Simulation summary

a-Si0.9Zr0.1O2/1L WS2 stack
functional: DFT-r2SCAN
remark: a learned potential made the glass; this method failed its lab check
insulator density: 2.468 g/cm³
insulator's optical permittivity: 2.275